[r²SCAN] rhombohedral Sn₂Ge₅Se₇ in R3̄m: formation energy from the elements = -0.2 eV/atom
[r²SCAN] interface between Y₂Au and InGaP₂(001): specific interfacial energy = -1.71 J/m2
[r2SCAN+rVV10] triclinic C₁₈H₁₃BrSe in P1̄: carbon 2p occupation number per atom = 3.1, hydrogen 1s occupation number per atom = 0.7, occupied H 1s band centre relative to the VBM = -6.32 eV, selenium 4p occupation number per atom = 4.0, occupied Se 4p band centre relative to the VBM = -2.63 eV, bromine 4p occupation number per atom = 5.0
[r²SCAN] monoclinic In₂Ga₅Sn₂ in C2/m, Sn-119 Moessbauer spectrometry: average Mössbauer isomer shift (IS) referenced to CaSnO₃ or SnO₂ = 2.68 mm/s